| Crystal | Symmetry | Functional | Unit-cell volume (hexagonal axes) [Å³] | Number of formula units Z |
|---|---|---|---|---|
| Al5N2P3 | R3m | PBEsol | 482.4 | 3 |